La$_{4}$Th (No. 166)
functional: r2SCAN meta-GGA
cell volume per atom: 36 Å³/atom

AlBPSb (No. 156), +1.6% [0001] uniaxial strain
functional: PBEsol+SOC
theoretical lowest direct band-gap energy E$_{dir}$: 1.090 eV

AgCa$_{2}$Pd$_{2}$ (No. 71)
functional: DFT-LDA
DOS within ~0.2 eV of E$_{F}$: 0.327 states/eV per atom

BaPtSe$_{6}$ (No. 148)
functional: r2SCAN+rVV10
remark: without LO-TO splitting
ω$_{max}$(Γ): 271 cm^-1

Rb2GeTe5 (I4/mcm)
functional: r2SCAN+rVV10
ρ$_{calc}$: 5.14 g/cm3
decomposition energy ΔE$_{d}$ (compound minus competing phases): 0 meV per atom
atomisation energy per atom: 2.87 eV atom⁻¹

AsBaFRh (No. 129)
functional: r2SCAN meta-GGA
ρ$_{calc}$: 6.72 g/cm3
decomposition energy ΔE$_{d}$ (compound minus competing phases): -9 meV per atom
atomisation energy per atom: 4.97 eV atom⁻¹
D(E$_{F}$): 0.32 per eV per atom

MgCN2 (R-3m), start: r²SCAN
functional: GW (G₀W₀@r2SCAN)
theoretical band-gap energy: 6.7 eV

AlKO$_{4}$Si (No. 146)
functional: r2SCAN meta-GGA
magnetic moment per atom: 0.0 μB per atom

GaRh$_{2}$V (No. 225)
functional: r2SCAN meta-GGA
shear modulus G: 68 GPa
Young's modulus (Y): 183 GPa

O$_{8}$Pb$_{2}$Si$_{2}$Th (No. 166)
functional: r2SCAN+rVV10
formation energy from the elements: -2.8 eV atom⁻¹

BaLi$_{2}$Te$_{2}$ (No. 164)
functional: HSEsol
theoretical lowest direct bandgap: 3.24 eV
ρ$_{calc}$: 4.45 g/cm3
decomposition energy ΔE$_{d}$ (compound minus competing phases): 15 meV per atom

Ni2VSi (Fm-3m)
functional: r2SCAN meta-GGA
cell volume per atom: 11 Å³/atom